DFT results

Task: estimate the r2SCAN result for BiCaF6Tl in P-31c.
Answer: computed energy gap 4.8 eV

Task: estimate the r2SCAN result for FePd3Sc4 in P4/mmm.
Answer: computed energy gap 0.0 eV

Task: estimate the r2SCAN+rVV10 result for C14H22O4 in P21.
Answer: computed energy gap 6.0 eV

Task: estimate the HSE03+SOC result for N2Sc2Zr in R-3m.
Answer: computed energy gap 0.0 eV

Task: estimate the DD-PBE0 result for cinnabar-type mercuric oxide (+2% uniaxial strain parallel to [11-20]).
Answer: computed energy gap 2.8 eV
When unstrained HgO (Pnma) is measured, the band gap is 2.15 eV (300 K).

Task: estimate the N12-SX result for AgBiTe2 (silver bismuth telluride) in I-42d.
Answer: computed energy gap 1.3 eV
In experiments on AgBiTe2 (rocksalt (B1), Fm-3m), the band gap is 0.3 eV.

Q: What does r2SCAN give for NiPdRu2Si2 in P4/mmm?
A: The computed energy gap is 0.0 eV.

Task: estimate the optB88-vdW result for Cu2S2Se2SnZn in P1 (ordering with P1 symmetry, 50% of pairs unlike).
Answer: computed energy gap 0.0 eV

Task: estimate the HSE06 result for CuFeMg14O16 in P4/mmm.
Answer: computed energy gap 0.0 eV

Task: estimate the r2SCAN result for O12Tl2W3Zr in R-3m.
Answer: computed energy gap 3.1 eV

Q: What does SOGGA11-X give for InAl2P2Sb in Cm (+2.4% uniaxial strain along [100], other dimensions held)?
A: The computed energy gap is 3.3 eV.

Task: estimate the HSE06 result for Ag2AlBaF8 in P-1.
Answer: computed energy gap 0.9 eV

Task: estimate the HSE06 result for B2CoCu2O6 in P21/c.
Answer: computed energy gap 3.1 eV

Task: estimate the PBEsol result for BCu2GaS4 in I-4 (+3% uniaxial strain parallel to [100]).
Answer: computed energy gap 1.7 eV

Task: estimate the HSE06 result for (O2)PdF5 in P1.
Answer: computed energy gap 1.6 eV

Q: What does LDA give for Ir4Ni in R-3m?
A: The computed energy gap is 0.0 eV.